Simulation summary

Within r2SCAN+U, HfV2F8 (space group C2/m) is found to have a largest local spin moment inside an integration sphere of 2.26 μB.